DFT results

In2 S3 Si1 in P-1, #2 by r2SCAN+rVV10 -> theoretical least direct gap 1.76 eV
URuSb in P-62m by DFT-r2SCAN -> resistivity times mean free path along worst axis 43.5 ×10⁻¹⁶ Ω m², spin polarisation of current -41 %
CsSmSiS4 in P212121 by r2SCAN+rVV10 and r2SCAN -> electron Frohlich coupling 4.56, electron polaron binding 120 meV, mean longitudinal polar phonon 25 meV
Al1 Si2 Y1 in P-3m1, #164, (10-12) facet, terminated by Al over YSi2 by DFT-r2SCAN -> work function 3.7 eV
CuInGa2 in Cmcm by DFT-r2SCAN -> mean Bader basin volume (Cu) 14.8 Å³, mean Bader basin volume (In) 20.4 Å³, mean Bader basin volume (Ga) 17.5 Å³
Ni1 Sn2 in Fmmm, #69 by DFT-PBEsol -> formation energy -0.2 eV per atom
Cl2 Np1 Rb2 S2 in I4/mmm, #139 by r2SCAN+rVV10 -> cohesive energy 4.20 eV/atom, density 3.98 g/cm³
O5 Sb1 Ta1 in C2/c, #15, n-type conduction by HSE06 + spin-orbit coupling -> highest power factor over relaxation time (300 K) 7.0 ×10¹⁰ W/(m K² s), highest power factor over relaxation time (600 K) 20 ×10¹⁰ W/(m K² s), highest power factor over relaxation time (900 K) 36 ×10¹⁰ W/(m K² s)
AcGaF6 in R-3m, at 4 GPa by DFT-PBEsol (remark: without LO-TO splitting) -> highest zone-center phonon 593 cm⁻¹
Ag1 Cd1 Cl5 Na2 in Cmc21, #36 by r2SCAN+rVV10 shifted to the HSE06 gap -> onset of direct absorption at 1 per μm 4.57 eV, theoretical onset above band gap 0.54 eV, onset of direct absorption at 10 per μm 5.51 eV, direct absorption at 589 nm 0.00 per μm, efficiency of an ideal solar cell 0.5 μm thick by direct absorption 0.0 %
Cs2 P2 Si1 in Ibam, #72, n-type conduction by HSE06 + spin-orbit coupling -> Seebeck coefficient at 600 K (doping 1e+18 per cm³) -692 μV/K, Seebeck coefficient at 600 K (doping 1e+19 per cm³) -494 μV/K, Seebeck coefficient at 600 K (doping 1e+20 per cm³) -298 μV/K, Seebeck coefficient at 600 K (doping 1e+21 per cm³) -118 μV/K
NaLiMgSn in F-43m by DFT-r2SCAN -> volume 22 Å³ per atom
Ca1 In2 O6 Sn1 in R3, #146 by DFT-r2SCAN -> elastic constant (C15) 8.9 GPa
Mg7 Sr3 Zn2 in R-3m, #166 by DFT-r2SCAN (remark: metallic, and in good metals electrons carry most of the heat) -> bulk over shear modulus 1.64, longitudinal sound speed 4.49 km/s, transverse sound speed 2.60 km/s, mean sound speed 2.89 km/s, Debye temperature 284 K, minimum lattice thermal conductivity 0.59 W/(m K)
Au3 Mg3 Zn2 in Immm, #71 by DFT-r2SCAN -> elastic constant (C11) 99.6 GPa, elastic constant (C12) 85.1 GPa, elastic constant (C13) 83.5 GPa, elastic constant (C22) 140 GPa, elastic constant (C23) 42.0 GPa, elastic constant (C33) 122 GPa
F7 Fr3 Hg2 in I4/mmm, #139 by r2SCAN + spin-orbit coupling -> valence spin splitting 0.00 meV, valence spin splitting coefficient α 0.00 eV Å, conduction spin splitting 0.00 meV, conduction spin splitting coefficient α 0.00 eV Å
As4 O20 Zr3 in P-1, #2, (010) facet, terminated by O over O and O by DFT-r2SCAN -> moment within spheres of topmost atoms (O) 0.07 μB
Au1 In3 La3 in C2/m, #12 by DFT-r2SCAN -> mean Bader basin volume (La) 26.4 Å³, mean Bader basin volume (Au) 30.5 Å³, mean Bader basin volume (In) 33.3 Å³
Cs1 Se3 Tm1 Zn1 in Cmcm, #63, Tm-on-Cs antisite defect (TmCs) by r2SCAN+rVV10 with HSE06 band edges (remark: further charges may be stable; 4f levels left out) -> transition level above valence band (+2/-1) 2.19 eV, transition level below conduction band (+2/-1) 0.88 eV, transition level above valence band (-1/-2) 2.71 eV, transition level below conduction band (-1/-2) 0.36 eV
Al1 Mg14 Ni1 O16 in P4/mmm, #123 by r2SCAN+U -> energy above hull 90 meV/atom, density 3.81 g/cm³
Pna21 BeSiN2 (010) with a Fm-3m Au (111) overlayer by r2SCAN+rVV10 -> shortest distance across 2.27 Å, interface dipole 0.391 eV
F2 K1 Mg2 Na1 O10 Sn4 in C2/m, #12 by DFT-r2SCAN -> lowest optical phonon at the zone centre (negative if imaginary) 36.77 cm⁻¹
TaNO in I41md, -4.5% biaxial strain in the (001) plane by HSE06+BSE -> binding energy of the lowest direct exciton 0.281 eV, energy of the lowest bright exciton 3.107 eV, refractive index at 589 nm with excitons 2.761
F2 Na9 O20 Si4 U3 in P2/m, #10 by r2SCAN+U -> bulk over shear modulus 1.95, longitudinal sound speed 5.14 km/s, transverse sound speed 2.83 km/s, mean sound speed 3.16 km/s, Debye temperature 396 K, minimum lattice thermal conductivity 1.1 W/(m K)
NaNiRhCl6 in P-31c by r2SCAN+U -> magnetisation 0.12 T
Cu2 Ge1 Se4 Sr1 in P3221, #154 by DFT-HSE06 -> theoretical band gap 1.6 eV
BaTi2O5 in Pnma, Nb on Ti's site, site 4c at 0.27 0.25 0.9 by r2SCAN with HSE06 band edges -> unpaired electrons (charge +1) 0.00, unpaired electrons (charge 0) 1, unpaired electrons (charge -1) 0.00
Cl3 K1 Mn1 in Pm-3m, #221 by r2SCAN+U -> gap slope with pressure -14.2 meV/GPa, theoretical gap slope with log volume 0.51 eV, theoretical least direct gap slope with log volume 0.28 eV, log moment slope with log volume 0.12, hydrostatic bulk modulus 36.2 GPa
B16 Sc7 V1 in P6/mmm, #191 by DFT-r2SCAN -> density 3.84 g/cm³, energy above competing phases 8 meV/atom, cohesive energy 6.37 eV/atom, states at Fermi level 0.26 per eV per atom
Ni1 Pt3 in P4/mmm, #123, uniaxial strain ε = -0.8% along [001] by PET-OMat-S (machine-learned potential) -> volume 14 Å³ per atom
Ni3 Pt3 Rh1 in R-3, #148 by DFT-r2SCAN -> formation energy -0.1 eV per atom
Ca1 Pb2 S4 Sr1 in P2/m, #10 by DFT-HSE06 -> formation energy -1.4 eV per atom